Calculated properties

[r²SCAN+rVV10, from the Fermi surface] Bi2Nd in #63: mean plasma frequency = 5.23 eV